DFT results

Ba3InO in Pm-3m by MACE-MPA-0 (machine-learned potential) -> unit cell volume (5 atoms) 169.6 Å³
Ge2SiSn in P-4m2 by DFT (LDA) -> unit-cell volume 94.70 Å³, number of formula units Z 1
BaRb2S2 in P-3m1 by DFT-r2SCAN -> cell volume (5 atoms) 177.7 Å³
Na2LiTlI4 in Cmmm by DFT (LDA) -> cell volume V 496.6 Å³, number of formula units Z 2, volume per atom 31.04 Å³
LuAg2Si2 in I4/mmm by DFT-r2SCAN -> conventional cell volume 178.8 Å³, number of atoms in the cell 10
CrMoO6Si in P42nm by r2SCAN+U -> conventional cell volume 171.9 Å³, number of atoms in the cell 18, volume per atom 9.550 Å³
Cl3OTa in P21/m by r2SCAN+rVV10 -> cell volume V (10 atoms) 247.3 Å³
Nb2MoIn in I4/mmm by DFT-r2SCAN -> unit cell volume 310.2 Å³, number of formula units Z 4
Ca2IrNi in R3m by r2SCAN+D3(BJ) -> cell volume V (hexagonal axes) 313.8 Å³, number of formula units Z 3
AlLaO3 in Imma by DFT-PBEsol -> volume of the conventional unit cell (Z = 4) 215.8 Å³, volume per atom 10.79 Å³
BeCu2S4Si in Aem2 by r2SCAN+D3(BJ) -> conventional cell volume 523.1 Å³, number of formula units Z 4
O6SrTeZn2 in R-3 by DFT-r2SCAN -> conventional cell volume (hexagonal axes) 413.1 Å³, number of formula units Z 3